{"compound": "P-3m1 La2O3(0001) on top of P-3m1 SrMg2N2(0001)", "method": "r2SCAN+rVV10 with HSE06 band edges", "valence band offset ΔE_v (positive if lower in SrMg2N2) [eV]": -2.16, "conduction band offset ΔE_c (positive if lower in SrMg2N2) [eV]": 0.17}
{"compound": "P63mc ZnS(10-10) [4H polytype] on top of P-3m1 Tm2O2S(0001)", "method": "r2SCAN+rVV10 with HSE06 band edges", "remark": "4f levels left out", "valence band offset ΔE_v (positive if lower in Tm2O2S) [eV]": 0.243, "conduction band offset ΔE_c (positive if lower in Tm2O2S) [eV]": -0.447}
{"compound": "P-4m2 InGaP2(100) [zincblende (110)] on top of Cmcm Al2TiO5(010)", "method": "r2SCAN+rVV10 with HSE06 band edges", "valence band offset ΔE_v (positive if lower in Al2TiO5) [eV]": 3.36, "conduction band offset ΔE_c (positive if lower in Al2TiO5) [eV]": 0.42}
{"compound": "Pbca HfO2(001) on top of Pcca BiGaO3(100), lattice match 2", "method": "r2SCAN+rVV10 with HSE06 band edges", "valence band offset ΔE_v (positive if lower in BiGaO3) [eV]": -0.914, "conduction band offset ΔE_c (positive if lower in BiGaO3) [eV]": 2.15}
{"compound": "I4/mmm Ca4As2O(001) on top of P63/mmc BN(0001)", "method": "r2SCAN+rVV10 with HSE06 band edges", "valence band offset ΔE_v (positive if lower in BN) [eV]": 3.34, "conduction band offset ΔE_c (positive if lower in BN) [eV]": -0.32}
{"compound": "F-43m CuI(100) on top of I-42d CdSnAs2(100), lattice match 2", "method": "r2SCAN+rVV10 with HSE06 band edges", "remark": "not checked against measurements", "valence band offset ΔE_v (positive if lower in CdSnAs2) [eV]": -0.70, "conduction band offset ΔE_c (positive if lower in CdSnAs2) [eV]": 1.66}
{"compound": "I-42d CuAlS2(110) on top of I-42d ZnGeP2(110)", "method": "r2SCAN+rVV10", "remark": "not checked against measurements", "valence band offset ΔE_v (positive if lower in ZnGeP2) [eV]": -0.26, "conduction band offset ΔE_c (positive if lower in ZnGeP2) [eV]": 0.59}
{"compound": "F-43m ZnS(110) on top of Pbam Ca2SnO4(101)", "method": "r2SCAN+rVV10 with HSE06 band edges", "valence band offset ΔE_v (positive if lower in Ca2SnO4) [eV]": 1.16, "conduction band offset ΔE_c (positive if lower in Ca2SnO4) [eV]": 0.09}
{"compound": "Cmcm Gd3NbO7(010) on top of Fm-3m RbCl(100)", "method": "r2SCAN+rVV10 with HSE06 band edges", "remark": "4f levels left out", "valence band offset ΔE_v (positive if lower in RbCl) [eV]": 0.524, "conduction band offset ΔE_c (positive if lower in RbCl) [eV]": -1.51}
{"compound": "I41/a AgTcO4(001) on top of F-43m BN(100)", "method": "r2SCAN+rVV10 with HSE06 band edges", "valence band offset ΔE_v (positive if lower in BN) [eV]": -0.59, "conduction band offset ΔE_c (positive if lower in BN) [eV]": -3.87}
{"compound": "Pnma SrY2O4(001) on top of Fm-3m Rb2TeCl6(100)", "method": "r2SCAN+rVV10 with HSE06 band edges", "valence band offset ΔE_v (positive if lower in Rb2TeCl6) [eV]": 0.71, "conduction band offset ΔE_c (positive if lower in Rb2TeCl6) [eV]": 2.93}
{"compound": "P-3m1 Ge2Sb2Te5(0001) on top of Fdd2 Ag2O3(110)", "method": "r2SCAN+rVV10 with HSE06 band edges", "valence band offset ΔE_v (positive if lower in Ag2O3) [eV]": 1.46, "conduction band offset ΔE_c (positive if lower in Ag2O3) [eV]": 0.09}
{"compound": "F-43m CdS(110) on top of Fd-3m Ge(110)", "method": "hybrid DFT (HSE06)", "valence band offset ΔE_v (positive if lower in Ge) [eV]": -1.90, "measured": "the interface of Ge with CdS: valence band offset = 1.73 eV (Ge's edge is the higher)"}
{"compound": "P-1 HfZrO4(001) [baddeleyite (001)] on top of P4/nmm Ba2OTe(001)", "method": "r2SCAN+rVV10 with HSE06 band edges", "valence band offset ΔE_v (positive if lower in Ba2OTe) [eV]": -2.64, "conduction band offset ΔE_c (positive if lower in Ba2OTe) [eV]": 0.312}
{"compound": "P41212 SiO2(101) on top of C2/c BiO2(100)", "method": "r2SCAN+rVV10 with HSE06 band edges", "valence band offset ΔE_v (positive if lower in BiO2) [eV]": -1.98, "conduction band offset ΔE_c (positive if lower in BiO2) [eV]": 3.26}
{"compound": "Pmn21 Cu2HgSiS4(110) on top of I41/a BaAu2O4(100)", "method": "r2SCAN+rVV10 with HSE06 band edges", "valence band offset ΔE_v (positive if lower in BaAu2O4) [eV]": 0.77, "conduction band offset ΔE_c (positive if lower in BaAu2O4) [eV]": -0.59}